Formula & Symmetry & System & Functional & Remark & Result \\
\hline
Bi2Fe3.5Al0.5O9 & Pbam & randomly substituted solid solution & HSE06 & - & computed band gap 3.56 eV \\
CaHgPb & P6_3/mmc & (10-10) slab, terminated by a half layer of Ca, with HgPb beneath & r2SCAN & - & surface energy 0.46 J/m² \\
Pd3Bi2S2 & C2/m & n-type carriers & r2SCAN + spin-orbit coupling & The undoped crystal's own electrons and holes change the coefficient by 10 μV/K or more up to 10²¹ per cm³ at 300 K, up to 10²¹ at 600 K and up to 10²¹ at 900 K, and the second set's often at heavier doping and lower temperature too. Those values hang on the overlap, and on giving electrons and holes the same relaxation time. r2SCAN can close a real gap. HSE06 gives these bands no gap & Seebeck coefficient at 600 K (doping 1e+18 per cm³) -12 μV/K; Seebeck coefficient at 600 K (doping 1e+19 per cm³) -12 μV/K; Seebeck coefficient at 600 K (doping 1e+20 per cm³) -11 μV/K; Seebeck coefficient at 600 K (doping 1e+21 per cm³) -5 μV/K \\
LiInI4 & P21/c & - & r2SCAN+rVV10 & - & electron mass (normal to the bc plane) 0.87 m_e; electron mass (along b) 3.2 m_e; electron mass (along c) 4.3 m_e \\
Li4Sr3Ge2N6 & C2/m & - & r2SCAN & - & net moment 0.00 μB per atom \\
NdScSb & I4/mmm & (101) slab, terminated by a half layer of Sc, with Nd beneath & r2SCAN+rVV10 & - & work function 3.02 eV \\
Tl3LaTb2Te6 & C2/m & - & r2SCAN+rVV10 shifted to the HSE06 gap & - & refractive index at long wavelengths 2.95; electronic permittivity 8.70; refractive index at 589 nm 3.40; birefringence at long wavelengths 0.042; birefringence at 589 nm 0.036; onset of direct absorption at 1 per μm 2.38 eV \\
Bi4GeSe7 & P-3m1 & - & HSE06 + spin-orbit coupling & - & undoped Seebeck coefficient (300 K) -119 μV/K \\
Ag2SiTe3 & Cmc21 & holes & HSE06 + spin-orbit coupling & - & highest power factor over relaxation time (300 K) 7.1 ×10¹⁰ W/(m K² s); highest power factor over relaxation time (600 K) 19 ×10¹⁰ W/(m K² s); highest power factor over relaxation time (900 K) 29 ×10¹⁰ W/(m K² s) \\
KMgPaTe3 & P2_1/m & - & r2SCAN+rVV10 & - & nearest neighbours (Mg–Te) 2.72 Å; nearest neighbours (Pa–Te) 3.08 Å; nearest neighbours (K–Te) 3.48 Å \\
NbOClBr2 & C2 & - & HSE06+D3(BJ) & - & lowest optical phonon at the zone centre (negative if imaginary) 41.40 cm⁻¹ \\
Sc2CuAl & P4/mmm & Zr substituting for Sc, 12.5% Zr & r2SCAN & - & lattice constant a 3.228 Å; lattice constant c 6.979 Å; mean distance from the doped site to its 13 nearest neighbours 3.031 Å; change in volume per atom -0.335 % \\
anti-Ruddlesden-Popper Ca4Sb2O & - & Ca interstitial (Ca_i), at the allowed chemical potentials that minimize its formation energy & r2SCAN+rVV10 with HSE06 band edges & further charges may be stable & formation energy with Fermi level at valence band top (charge 0) 2.67 eV \\
NaInGeSe4 & I-4 & - & the Wannier-Mott model (on r2SCAN's masses and permittivity) & by the Wannier-Mott model & binding energy of the lowest singlet exciton on G0W0's levels 0.072 eV \\
ordered Mg0.25Cd0.75Se & P-43m & T/K = 300 & r2SCAN+rVV10 & - & median free path (heat carriers) 100 nm; median speed (heat carriers) 1.8 km/s; median lifetime (heat carriers) 62 ps \\
Ca2PdZn7 & P-4m2 & - & r2SCAN & - & unscreened plasma energy of free electrons 5.87 eV; least unscreened plasma energy over polarisations 4.02 eV; lowest plasmon 10.82 eV; plasmonic quality −ε1/ε2 at 633 nm 2.1; sunlight absorbed by an opaque piece 20 %; daylight through a 10 nm film 39 % \\
silver zinc phosphate & P2_1 & C substituting for O (CO), 2a site (0.33, 0.47, 0.16), in equilibrium with the host's decomposition products & r2SCAN with HSE06 band edges & - & formation energy with Fermi level at valence band top (charge +2) 6.23 eV; formation energy with Fermi level at valence band top (charge +1) 6.52 eV; formation energy with Fermi level at valence band top (charge 0) 7.76 eV; formation energy with Fermi level at valence band top (charge -1) 10.35 eV; formation energy with Fermi level at valence band top (charge -2) 13.63 eV \\
CoMn3O8 & R-3m & - & r2SCAN+U+rVV10 & - & energy above hull 110 meV/atom; density 4.71 g/cm³ \\
ZnBe2S3 & Fdd2 & - & r2SCAN & - & electron Frohlich coupling 0.647; electron polaron binding 39 meV; electron polaron mass 0.44 m_e; hole Frohlich coupling 0.973; hole polaron binding 60 meV; hole polaron mass 0.92 m_e \\
Mg3IrBi & Pmma & - & r2SCAN & - & interband ε2 (3 eV) 15; interband ε2 (5 eV) 6.6 \\
double perovskite Sr2CuOsO6 & - & - & r2SCAN+U & - & interband ε2 (3 eV) 5.7; interband ε2 (5 eV) 1.3 \\
MgZn2Te3 & Cc & self-trapped electron & r2SCAN+rVV10 & no self-trapped carrier was found & trapping energy 0.00 eV \\
SnSiSe2 & Pmc21 & - & the study of doping limits (r2SCAN, against HSE06's band edges) & - & n-type doping limit below the conduction-band bottom 0.70 eV; p-type doping limit above the valence-band top -0.15 eV \\
NiMnF6 & R-3 & (0001) slab, terminated by a half layer of Ni, with 3 F beneath, from the bulk band edges & HSE06 & - & surface ionization energy 11.10 eV \\